We ran r2SCAN on Mg₂Pt₄CuSi₃ (space group P-4m2) and found that its distance to the convex hull is 96 meV per atom, its E_coh is 5.05 eV/atom, its electronic density of states at the Fermi level N(E_F) is 0.30 per eV per atom, its unrenormalized Sommerfeld coefficient γ_0 is 7.0 mJ/(mol K²), its density is 10.01 g cm⁻³ and its E_form (SOC) is -0.629 eV/atom.
When GaAl₅ (space group Cmmm) is calculated with r2SCAN, the distance to the convex hull is 32 meV per atom, the E_coh is 3.43 eV/atom, the electronic density of states at the Fermi level N(E_F) is 0.37 per eV per atom, the unrenormalized Sommerfeld coefficient γ_0 is 5.16 mJ/(mol K²) and the density is 3.53 g cm⁻³.
We ran r2SCAN on ScPd2In2 (space group P-3m1) and found that its distance to the convex hull is 6 meV per atom, its E_coh is 4.15 eV/atom, its electronic density of states at the Fermi level N(E_F) is 0.32 per eV per atom, its unrenormalized Sommerfeld coefficient γ_0 is 3.75 mJ/(mol K²) and its density is 8.13 g cm⁻³.
When CaNiGe₃ (space group I4mm) is calculated with r2SCAN, the distance to the convex hull is 15 meV per atom, the E_coh is 4.12 eV/atom, the electronic density of states at the Fermi level N(E_F) is 0.31 per eV per atom, the unrenormalized Sommerfeld coefficient γ_0 is 3.65 mJ/(mol K²) and the density is 5.83 g cm⁻³.
When FeAuZn (space group P4/nmm) is calculated with r2SCAN, the distance to the convex hull is 89 meV per atom, the E_coh is 3.25 eV/atom, the electronic density of states at the Fermi level N(E_F) is 0.37 per eV per atom, the unrenormalized Sommerfeld coefficient γ_0 is 2.58 mJ/(mol K²), the density is 12.21 g cm⁻³ and the E_form (SOC) is -0.067 eV/atom.
When GaCrRhO6 (space group P42nm) is calculated with r2SCAN, the distance to the convex hull is 86 meV per atom, the E_coh is 4.76 eV/atom, the electronic density of states at the Fermi level N(E_F) is 0.28 per eV per atom, the unrenormalized Sommerfeld coefficient γ_0 is 5.85 mJ/(mol K²) and the density is 5.96 g cm⁻³.
When Fe₄Pd₃Pt₂ (space group C2/m) is calculated with r2SCAN, the distance to the convex hull is 26 meV per atom, the E_coh is 4.91 eV/atom, the electronic density of states at the Fermi level N(E_F) is 0.68 per eV per atom, the unrenormalized Sommerfeld coefficient γ_0 is 14.40 mJ/(mol K²), the density is 12.33 g cm⁻³ and the E_form (SOC) is -0.203 eV/atom.
When TaFeIrAl (space group F-43m) is calculated with r2SCAN, the distance to the convex hull is 0.0 meV per atom, the E_coh is 6.45 eV/atom, the electronic density of states at the Fermi level N(E_F) is 0.28 per eV per atom, the unrenormalized Sommerfeld coefficient γ_0 is 2.60 mJ/(mol K²), the density is 13.27 g cm⁻³ and the E_form (SOC) is -0.621 eV/atom.